Ba2CoN2 in I4/mmm | DFT (r2SCAN) | modulus of rigidity (G): 27.3 GPa | modulus of elasticity: 71.5 GPa | Poisson's coefficient ν: 0.31 | D$_{calc}$: 5.46 g/cm3 | modulus of hydrostatic compression: 61.5 GPa | universal anisotropic index: 0.36